Simulation summary

## SrLa2TiO6 (space group R-3)
HSE06 results
conventional cell volume (hexagonal axes, 30 atoms): 439.3 Å³
volume per atom: 14.64 Å³